PBEsol gives monoclinic Pd2Nb (C2/m, monoclinic) a cell volume (6 atoms) of 91.50 Å³.
revTPSS gives rhombohedral Bi2Na3Rb2Cs (R-3m, rhombohedral) a volume of the conventional unit cell (hexagonal axes) of 1102 Å³, a number of formula units Z of 3 and a volume per atom of 45.91 Å³.
r²SCAN+SOC gives hexagonal Ta3N (P-6m2, hexagonal) a unit cell volume (Z = 1) of 58.91 Å³.
r2SCAN predicts that rhombohedral AlMg (R-3m, rhombohedral) has a conventional cell volume (hexagonal axes, Z = 3) of 114.6 Å³.
PET-OMat-S (machine-learned potential) predicts that orthorhombic AuCoSi2 (Pmn2_1, orthorhombic) has a unit cell volume (Z = 2) of 114.8 Å³ and a volume per atom of 14.35 Å³.
MACE-MPA-0 (machine-learned potential) predicts that Mg2ScNi9 (R-3m) has a unit cell volume (hexagonal axes) of 467.2 Å³ and a number of atoms in the cell of 36.
PET-MAD-S 1.6 (machine-learned potential) predicts that bcc In has a unit cell volume of 52.85 Å³ and a number of atoms in the cell of 2.
r2SCAN gives trigonal IrMnAgO6 (P-31c, trigonal) a cell volume V of 204.1 Å³, a number of atoms in the cell of 18 and a volume per atom of 11.34 Å³.
HSE06 predicts that Sc3CrO6 (R-3) has a unit cell volume (hexagonal axes) of 678.0 Å³ and a number of atoms in the cell of 60.
SevenNet-0 (machine-learned potential) gives hexagonal Co3Ti3GeSi2 (P-6, hexagonal) a cell volume V of 119.0 Å³, a number of formula units Z of 1 and a volume per atom of 13.22 Å³.
rigid-ion Morse (force field) predicts that rhombohedral SnGe3O8 (R-3, rhombohedral) has a unit-cell volume (hexagonal axes) of 341.5 Å³ and a number of formula units Z of 3.
PET-OMat-S (machine-learned potential) gives Ta2NbAu (P4/mmm) a unit cell volume of 72.32 Å³ and a number of atoms in the cell of 4.
PBEsol predicts that Cd4SSe2Te (P3m1) has a conventional cell volume of 460.1 Å³ and a number of atoms in the cell of 16.
r2SCAN gives cubic GaCu4Hf (F-43m, cubic) a unit-cell volume of 325.5 Å³, a number of formula units Z of 4 and a volume per atom of 13.56 Å³.
optPBE-vdW gives rhombohedral CdZnSe2 (R3m, rhombohedral) a volume of the conventional unit cell (hexagonal axes) of 647.3 Å³ and a number of formula units Z of 6.
MS0 gives tetragonal PdBaGe3 (I4mm, tetragonal) a volume of the conventional unit cell (Z = 2) of 214.4 Å³.
r2SCAN predicts that trigonal NiPt2PdSi2 (P3m1, trigonal) has a conventional cell volume of 85.48 Å³ and a number of atoms in the cell of 6.
r2SCAN predicts that cubic Au6TiLi (Fm-3m, cubic) has a cell volume V of 542.7 Å³ and a number of formula units Z of 4.
PBEsol predicts that tetragonal HfSiO4 (I-4m2, tetragonal) has a unit cell volume (Z = 2) of 275.7 Å³.
MS-PBEl gives orthorhombic TiZrSi2 (Amm2, orthorhombic) a unit cell volume of 131.0 Å³ and a number of formula units Z of 2.
rVV10 predicts that CBrN (Pmmn) has a unit-cell volume of 128.1 Å³ and a number of formula units Z of 2.
PBEsol predicts that rhombohedral ZnTaTiC (R3m, rhombohedral) has a unit-cell volume (hexagonal axes) of 164.9 Å³, a number of atoms in the cell of 12 and a volume per atom of 13.74 Å³.
r2SCAN predicts that hexagonal Co2K3H9 (P6_3/mmc, hexagonal) has a unit-cell volume (28 atoms) of 365.4 Å³.
r²SCAN+rVV10 gives trigonal Al2In4PSb5 (P3m1, trigonal) a cell volume of 374.2 Å³ and a number of atoms in the cell of 12.